First-principles data

crystal, space group, functional, theoretical least direct gap with spin-orbit coupling [eV]
monoclinic ordered Mg0.5Hg0.5S, "Cm, No. 8", r2SCAN, 1.48
Tl6TeS2, P31m, r²SCAN+rVV10, 1.03
tetragonal Na5TlF8, "I-4, No. 82", r2SCAN, 3.89
triclinic TlSnS3, "P-1, No. 2", r²SCAN+rVV10, 1.66